{"formula": "Ta2Co", "sg": "I4/mcm", "xc": "GGA-PBEsol", "unit-cell volume [Å³]": 180.6, "number of formula units Z": 4, "volume per atom [Å³]": 15.05}
{"formula": "Zr8C4O", "sg": "P-4m2", "xc": "SevenNet-l3i5 (machine-learned potential)", "unit cell volume (13 atoms) [Å³]": 205.1}
{"formula": "beta-Zr", "xc": "MEAM (force field)", "cell volume [Å³]": 45.89, "number of atoms in the cell": 2}
{"formula": "BaRhZn2Ge", "sg": "P4/mmm", "xc": "r²SCAN", "unit cell volume (Z = 1) [Å³]": 112.8}